formula & symmetry & functional & result \\
\hline
calcium trisulfide & Pmm2 & DFT (PBEsol) & unit cell volume 83.45 Å³; number of formula units Z 1 \\
Na$_{4}$HClBr$_{2}$ & P2/m & SevenNet-0 (machine-learned potential) & volume of the unit cell (Z = 1) 187.7 Å³ \\
RuCd2H6 & Fm-3m & DFT (r2SCAN) & cell volume V 325.1 Å³; number of formula units Z 4; volume per atom 9.030 Å³ \\
HfNbC$_{2}$ & P4/mmm & DFT (r2SCAN) & unit cell volume (4 atoms) 47.17 Å³; volume per atom 11.79 Å³ \\
GaAl$_{3}$N$_{4}$ & P-4m2 & DFT (PBEsol) & volume of the unit cell 85.59 Å³; number of formula units Z 1 \\
TlLu(SO$_{4}$)$_{2}$ & P-3m1 & DFT (r2SCAN) & volume of the unit cell (12 atoms) 200.9 Å³ \\
Mg$_{3}$CdO$_{4}$ & Pm & MACE-MPA-0 (machine-learned potential) & volume of the unit cell (8 atoms) 106.0 Å³; volume per atom 13.25 Å³ \\
TlInF$_{6}$ & R-3 & r2SCAN+rVV10 & volume of the conventional unit cell (hexagonal axes) 346.3 Å³; number of atoms in the cell 24 \\